First-principles data

rhombohedral CdAlBiSe [#160] / PET-OMAD-S (machine-learned potential) / wavenumber of the lowest-lying optical phonon at the Brillouin zone centre (negative if imaginary) 33.37 cm^-1 / average linear CTE at 300 K 7.648 ×10⁻⁶ K⁻¹ / linear thermal expansivity normal to the c-axis at 300 K 1.846 ×10⁻⁶ K⁻¹ / αc at 300 K 19.25 ×10⁻⁶ K⁻¹ / mode-averaged Grüneisen parameter at T = 300 K 0.776 / CP(T = 300 K) 94.92 J/(mol K)